Simulation summary

With r2SCAN, we obtain for the neutral Cu self-interstitial in Na5CuO2Te in P4/mmm (36-atom host supercell) a total spin magnetic moment of the cell of 1 Bohr magnetons and a highest spin magnetic moment among all atomic sites of 0.317 Bohr magnetons.
Calculations on a Si-for-Al substitution in TiAl2Br8 in C2/c (1-in-8 replacement) with rVV10 yield a total spin magnetic moment of the cell of 7 Bohr magnetons and a highest spin magnetic moment among all atomic sites of 1.612 Bohr magnetons.
Calculations on a Pt-for-In substitution in pyrochlore In2Si2O7 (1-in-8 replacement) with vdW-DF-C09 yield a total spin magnetic moment of the cell of 1 Bohr magnetons and a highest spin magnetic moment among all atomic sites of 0.566 Bohr magnetons.
With DD-r²SCANH, we obtain for a Cu-for-Mg substitution in K2Mg2AsBi in P4mm (1-in-8 replacement) (remark: doubtful) a total spin magnetic moment of the cell of 0.001 Bohr magnetons and a highest spin magnetic moment among all atomic sites of 0.001 Bohr magnetons.
Calculations on a neutral O-site vacancy (site 2 of 3) in Sr3CaFe4O12 in P4/mmm (40-atom host supercell) with PBEsol (remark: doubtful) yield a total spin magnetic moment of the cell of 27.04 Bohr magnetons.
With LDA, we obtain for a neutral N-on-Zn antisite (4-fold site) in Zn2GeSiN4 in Pm (32-atom cell) a total spin magnetic moment of the cell of 1 Bohr magnetons and a highest spin magnetic moment among all atomic sites of 0.558 Bohr magnetons.
Calculations on a Mn-for-Cd substitution in chalcopyrite CdSiAs2 in I-42d (1-in-8 replacement) with LDA yield a total spin magnetic moment of the cell of 5 Bohr magnetons and a highest spin magnetic moment among all atomic sites of 4.540 Bohr magnetons.
Calculations on Rh substituting for Ge in alpha-quartz GeO2 in P3121 (16.7% Rh) with LDA yield a total spin magnetic moment of the cell of 1 Bohr magnetons and a highest spin magnetic moment among all atomic sites of 0.605 Bohr magnetons.
With r2SCAN, we obtain for a Ni-for-Co substitution in γ′-TiCo3 (1-in-24 replacement) (remark: doubtful: the k-mesh, or the interpolation on it, may be too coarse) a total spin magnetic moment of the cell of 22.12 Bohr magnetons.
Calculations on an Ag-for-Hg substitution in HgZnO2 in I-42d (1-in-8 replacement) with vdW-DF-C09 (remark: doubtful) yield a total spin magnetic moment of the cell of 0.000 Bohr magnetons and a highest spin magnetic moment among all atomic sites of 0.000 Bohr magnetons.
Calculations on a Sc-for-Mo substitution (site 2 of 3) in TaMo3Se6Te2 in P3m1 (1-in-9 replacement) with rVV10 (remark: doubtful) yield a total spin magnetic moment of the cell of 0.941 Bohr magnetons.
With GAM, we obtain for an Au-for-Cu substitution in RaCuB2O5 in C2 (1-in-6 replacement) (remark: doubtful: the moment doesn't fit the electron count, so bands are partly filled on this k-mesh) a total spin magnetic moment of the cell of 4.933 Bohr magnetons and a highest spin magnetic moment among all atomic sites of 0.546 Bohr magnetons.
Calculations on a neutral Ba-site vacancy (14-fold site) in Ba2ZrTiN4 in P4mm (32-atom host supercell) with optPBE-vdW (remark: doubtful) yield a total spin magnetic moment of the cell of 0.218 Bohr magnetons and a highest spin magnetic moment among all atomic sites of 0.030 Bohr magnetons.
With r²SCAN+rVV10, we obtain for a Se-for-Cl substitution in Na3CrCl6 in P-31c (1-in-24 replacement) (remark: doubtful) a total spin magnetic moment of the cell of 11 Bohr magnetons and a highest spin magnetic moment among all atomic sites of 2.832 Bohr magnetons.
Calculations on the neutral O self-interstitial in IrIn2BiO8 in Cmmm (24-atom host supercell) with mBEEF (remark: not the ground state) yield a total spin magnetic moment of the cell of 4 Bohr magnetons and a highest spin magnetic moment among all atomic sites of 1.069 Bohr magnetons.
Calculations on As substituting for S (2-fold site) in NaBS2 in R-3c (1 in 24) with PBEsol yield a total spin magnetic moment of the cell of 1 Bohr magnetons and a highest spin magnetic moment among all atomic sites of 0.190 Bohr magnetons.
Calculations on a neutral Hf interstitial in HfVBr6 in P-31m (24-atom cell) with rev-vdW-DF2 yield a total spin magnetic moment of the cell of 8.939 Bohr magnetons and a highest spin magnetic moment among all atomic sites of 2.338 Bohr magnetons.
With PBEsol+SOC, we obtain for a W-for-La substitution (site 1 of 2) in cubic La2O3 in Ia-3 (1-in-16 replacement) (remark: doubtful: the moment doesn't fit the electron count, so bands are partly filled on this k-mesh) a total spin magnetic moment of the cell of 2.831 Bohr magnetons, a highest spin magnetic moment among all atomic sites of 1.907 Bohr magnetons and a maximum on-site orbital magnetic moment (absolute value) of 0.301 Bohr magnetons.
Calculations on O substituting for Br (site 2 of 2) in RbK2SbBr6 in R3 (1 in 18) with r2SCAN yield a total spin magnetic moment of the cell of 1.001 Bohr magnetons and a highest spin magnetic moment among all atomic sites of 0.211 Bohr magnetons.
Calculations on a B-for-C substitution (site 1 of 2) in NaLaC2O6 in Pmc2_1 (1-in-8 replacement) with LAK (remark: doubtful) yield a total spin magnetic moment of the cell of 1.001 Bohr magnetons.
Calculations on a neutral Ti-site vacancy in Ba3Ti2MnO9 in P-3m1 (30-atom host supercell) with BLYP yield a total spin magnetic moment of the cell of 6.014 Bohr magnetons and a highest spin magnetic moment among all atomic sites of 2.493 Bohr magnetons.
Calculations on a neutral Al-on-Sn antisite (site 3 of 4) in ZrMn6AlSn5 in P-6m2 (39-atom host supercell) with PBEsol (remark: doubtful) yield a total spin magnetic moment of the cell of 36.44 Bohr magnetons.
Calculations on a Sn-for-Al substitution in AlAs (1-in-16 replacement) with LDA (remark: doubtful) yield a total spin magnetic moment of the cell of 0.083 Bohr magnetons and a highest spin magnetic moment among all atomic sites of 0.010 Bohr magnetons.
Calculations on a Re-for-Cu substitution in CuSiO3 in P2_1/m (1-in-6 replacement) with r²SCAN+rVV10 (remark: not the ground state) yield a total spin magnetic moment of the cell of 8 Bohr magnetons and a highest spin magnetic moment among all atomic sites of 3.323 Bohr magnetons.
Calculations on the neutral Cu self-interstitial in CuSO3 in C2/m (30-atom host supercell) with SCAN+rVV10 (remark: doubtful: the moment doesn't fit the electron count, so bands are partly filled on this k-mesh) yield a total spin magnetic moment of the cell of 0.858 Bohr magnetons and a highest spin magnetic moment among all atomic sites of 0.585 Bohr magnetons.
With r2SCAN, we obtain for a Ca-for-Sc substitution in Sc2CrSbO8 in Cmmm (1-in-8 replacement) (remark: doubtful: the moment doesn't fit the electron count, so bands are partly filled on this k-mesh) a total spin magnetic moment of the cell of 3.904 Bohr magnetons and a highest spin magnetic moment among all atomic sites of 1.049 Bohr magnetons.
With LDA, we obtain for Ga substituting for Zn (site 3 of 3) in Zn3Mo2O9 in P21/m (1 in 6) (remark: doubtful) a total spin magnetic moment of the cell of 0.333 Bohr magnetons and a highest spin magnetic moment among all atomic sites of 0.111 Bohr magnetons.
Calculations on Ga substituting for Ni (site 1 of 2) in α-NiMoO4 in C2/m (1 in 4) with r2SCAN yield a total spin magnetic moment of the cell of 5 Bohr magnetons and a highest spin magnetic moment among all atomic sites of 1.651 Bohr magnetons.
Calculations on a Zn-for-Si substitution in β-Si3N4 (1-in-12 replacement) with mBJ yield a total spin magnetic moment of the cell of 2 Bohr magnetons and a highest spin magnetic moment among all atomic sites of 0.560 Bohr magnetons.
Calculations on a neutral Mg-on-Mo antisite in MgMoF5 in C2/c (28-atom host supercell) with AK13 (remark: not the ground state) yield a total spin magnetic moment of the cell of 8 Bohr magnetons and a highest spin magnetic moment among all atomic sites of 2.732 Bohr magnetons.
Calculations on a La-for-Ca substitution (6-fold site) in Ca4PdO6 in R-3c (1-in-16 replacement) with r²SCAN+D3(BJ) yield a total spin magnetic moment of the cell of 1 Bohr magnetons and a highest spin magnetic moment among all atomic sites of 0.261 Bohr magnetons.
Calculations on a Fe-for-Ge substitution in NiIn2GeO6 in R3 (1-in-4 replacement) with r2SCAN yield a total spin magnetic moment of the cell of 12 Bohr magnetons and a highest spin magnetic moment among all atomic sites of 3.741 Bohr magnetons.